Calculations on NiTi4Zn5 [P4/mmm, #123] with DFT-r2SCAN yield a slope of ln(magnetic moment) vs. ln(volume) of 0.96 and a bulk modulus of 122 GPa.
With DFT-r2SCAN, we obtain for Cu6Ge [R-3] a total magnetic moment per atom of 0.00 μB per atom.
With r2SCAN+rVV10 and r2SCAN, we obtain for CsAlCl4 [Pnma] a frequency of the strongest IR mode of 482 1/cm, an intensity of the strongest infrared line of 284 km/mol, an infrared intensity sum of 989 km/mol and a highest polar longitudinal optical phonon frequency of 537 1/cm.
With r2SCAN+rVV10 and r2SCAN, we obtain for ordered Hf0.5Ti0.5S2 [P2/m, #10] a dimensionless Fröhlich hole–phonon coupling constant of 1.66, a h⁺ polaron binding energy of 55 meV and an average longitudinal optical (LO) phonon energy of 31 meV.
Calculations on the (10-10) surface of TaMnSi [P-62m] (ending in Ta over Si) with DFT-r2SCAN yield a work function Φ of 4.05 eV.
With r2SCAN+rVV10, we obtain for non-crystalline Ti21.5Nb10.1O68.4 (remark: a learned potential made the glass; this method failed its lab check; its conductivities tend to be low) a thermal conductivity at 600 K from Allen-Feldman theory of 1.21 W/(m·K).
Calculations on Ba2Bi [Pnma, #62] with r2SCAN+rVV10 yield a DOS at the Fermi level (SOC included) of 0.08 per eV per atom.
Calculations on VRh3 (100) on top of hexagonal GaN (11-20) with r2SCAN+rVV10 (remark: this method failed a lab check: work of separation) yield a work of separation of 3.80 J m⁻².